DFT results

Ce2N2Se (P-3m1) was studied in r2SCAN, where its electrons per atom (filled shells, Ce 5d) equals 1.9, its band centre from the valence band top (filled shells, Ce 5d) equals -2.64 eV, its electrons per atom (filled shells, Ce 4f) equals 0.9, its band centre from the valence band top (filled shells, Ce 4f) equals -0.99 eV, its electrons per atom (filled shells, N 2p) equals 3.7 and its band centre from the valence band top (filled shells, N 2p) equals -1.65 eV.
Within r2SCAN, Mg₅PdAg₆ (No. 71) is found to have a field gradient Vzz (Pd) of -3.42 ×10²¹ V/m², a field gradient's asymmetry (Pd) of 0.86, a quadrupole coupling size (Pd) of 54.5 MHz and a highest NQR line (Pd) of 14.8 MHz.